Computed values

compound & space group & functional & result \\
\hline
ScRu2Ga & P4/mmm & r²SCAN & mean Bader effective charge Q$_B$ of Sc 1.51 e; mean Bader effective charge Q$_B$ of Ru -0.94 e; mean Bader effective charge Q$_B$ of Ga 0.37 e \\
HfZrTiNiPd3As4 & Pm & r²SCAN & mean Bader effective charge Q$_B$ of Hf 1.70 e; mean Bader effective charge Q$_B$ of Zr 1.73 e; mean Bader effective charge Q$_B$ of Ti 1.44 e; mean Bader effective charge Q$_B$ of Ni -0.16 e; mean Bader effective charge Q$_B$ of Pd -0.47 e; mean Bader effective charge Q$_B$ of As -0.82 e \\
Y$_4$GaSe$_2$S & P2/m, No. 10 & r²SCAN & mean Bader effective charge Q$_B$ of Y 1.71 e; mean Bader effective charge Q$_B$ of Ga -2.13 e; mean Bader effective charge Q$_B$ of Se -1.54 e; mean Bader effective charge Q$_B$ of S -1.64 e \\
NaCuZrSe2S & Cmcm & r²SCAN & mean Bader effective charge Q$_B$ of Na 0.88 e; mean Bader effective charge Q$_B$ of Cu 0.37 e; mean Bader effective charge Q$_B$ of Zr 2.06 e; mean Bader effective charge Q$_B$ of Se -1.07 e; mean Bader effective charge Q$_B$ of S -1.17 e \\
RbNa$_2$BiF$_6$ & R3, No. 146 & r²SCAN & mean Bader effective charge Q$_B$ of Rb 0.91 e; mean Bader effective charge Q$_B$ of Na 0.90 e; mean Bader effective charge Q$_B$ of Bi 2.19 e; mean Bader effective charge Q$_B$ of F -0.82 e \\
Hf2Ir5Ge & Pbam & r²SCAN & mean Bader effective charge Q$_B$ of Hf 1.90 e; mean Bader effective charge Q$_B$ of Ir -0.83 e; mean Bader effective charge Q$_B$ of Ge 0.37 e \\
TiSn2 & Fddd & r²SCAN & mean Bader effective charge Q$_B$ of Ti 1.00 e; mean Bader effective charge Q$_B$ of Sn -0.50 e \\
Cs2Sr(SeO3)2 & R-3m & r²SCAN & mean Bader effective charge Q$_B$ of Cs 0.88 e; mean Bader effective charge Q$_B$ of Sr 1.66 e; mean Bader effective charge Q$_B$ of Se 1.94 e; mean Bader effective charge Q$_B$ of O -1.22 e \\
BaAg$_4$F$_{12}$ & Im$\bar{3}$m, No. 229 & r²SCAN & mean Bader effective charge Q$_B$ of Ag 1.44 e; mean Bader effective charge Q$_B$ of Ba 1.74 e; mean Bader effective charge Q$_B$ of F -0.63 e \\
AgZnGaTe$_3$ & Cm, No. 8 & r²SCAN+rVV10 & mean Bader effective charge Q$_B$ of Ag 0.13 e; mean Bader effective charge Q$_B$ of Zn 0.59 e; mean Bader effective charge Q$_B$ of Ga 0.72 e; mean Bader effective charge Q$_B$ of Te -0.48 e \\
In$_2$BiTe & Cmcm, No. 63 & r²SCAN+rVV10 & mean Bader effective charge Q$_B$ of In 0.54 e; mean Bader effective charge Q$_B$ of Bi -0.37 e; mean Bader effective charge Q$_B$ of Te -0.71 e \\
Nb$_5$VRu$_6$ & Immm, No. 71 & r²SCAN & mean Bader effective charge Q$_B$ of Nb 1.07 e; mean Bader effective charge Q$_B$ of V 1.15 e; mean Bader effective charge Q$_B$ of Ru -1.09 e \\
C$_{12}$H$_{28}$BrN & I$\bar{4}$, No. 82 & r²SCAN+rVV10 & mean Bader effective charge Q$_B$ of C 0.08 e; mean Bader effective charge Q$_B$ of H 0.03 e; mean Bader effective charge Q$_B$ of N -1.00 e; mean Bader effective charge Q$_B$ of Br -0.77 e \\
TiNi$_{14}$Cu & P4/mmm, No. 123 & r²SCAN & mean Bader effective charge Q$_B$ of Ti 1.42 e; mean Bader effective charge Q$_B$ of Ni -0.11 e; mean Bader effective charge Q$_B$ of Cu 0.07 e \\
Ca2CrO4 & C2 & r²SCAN+U & mean Bader effective charge Q$_B$ of Ca 1.59 e; mean Bader effective charge Q$_B$ of Cr 2.08 e; mean Bader effective charge Q$_B$ of O -1.31 e \\
Ti$_3$Ta$_2$Nb$_3$ & Immm, No. 71 & r²SCAN & mean Bader effective charge Q$_B$ of Ti 0.81 e; mean Bader effective charge Q$_B$ of Ta -0.37 e; mean Bader effective charge Q$_B$ of Nb -0.56 e \\
Rb$_2$K$_3$TlF$_6$ & C2/m, No. 12 & r²SCAN & mean Bader effective charge Q$_B$ of Rb 0.88 e; mean Bader effective charge Q$_B$ of K 0.88 e; mean Bader effective charge Q$_B$ of Tl 0.81 e; mean Bader effective charge Q$_B$ of F -0.87 e \\
BaLaO2I & P21/m & r²SCAN+rVV10 & mean Bader effective charge Q$_B$ of Ba 1.51 e; mean Bader effective charge Q$_B$ of La 2.02 e; mean Bader effective charge Q$_B$ of O -1.37 e; mean Bader effective charge Q$_B$ of I -0.78 e \\
PtSe$_2$ & Pnma, No. 62 & r²SCAN & mean Bader effective charge Q$_B$ of Pt 0.16 e; mean Bader effective charge Q$_B$ of Se -0.08 e \\
Sr$_4$LaFe$_4$CrO$_{15}$ & Cm, No. 8 & r²SCAN+U & mean Bader effective charge Q$_B$ of Sr 1.63 e; mean Bader effective charge Q$_B$ of La 2.19 e; mean Bader effective charge Q$_B$ of Fe 1.93 e; mean Bader effective charge Q$_B$ of Cr 2.14 e; mean Bader effective charge Q$_B$ of O -1.24 e \\
AlB2-type TiB$_2$ & - & r²SCAN & mean Bader effective charge Q$_B$ of Ti 1.54 e; mean Bader effective charge Q$_B$ of B -0.77 e \\
Ba$_4$NiRe$_2$O$_{12}$ & R$\bar{3}$m, No. 166 & r²SCAN+U & mean Bader effective charge Q$_B$ of Ba 1.63 e; mean Bader effective charge Q$_B$ of Ni 1.39 e; mean Bader effective charge Q$_B$ of Re 3.06 e; mean Bader effective charge Q$_B$ of O -1.17 e \\
CsMgRhF$_6$ & Imma, No. 74 & r²SCAN & mean Bader effective charge Q$_B$ of Cs 0.95 e; mean Bader effective charge Q$_B$ of Mg 1.80 e; mean Bader effective charge Q$_B$ of Rh 1.69 e; mean Bader effective charge Q$_B$ of F -0.74 e \\
ZrNiCuGa & F$\bar{4}$3m, No. 216 & r²SCAN & mean Bader effective charge Q$_B$ of Zr 1.51 e; mean Bader effective charge Q$_B$ of Ni -0.82 e; mean Bader effective charge Q$_B$ of Cu -0.52 e; mean Bader effective charge Q$_B$ of Ga -0.17 e \\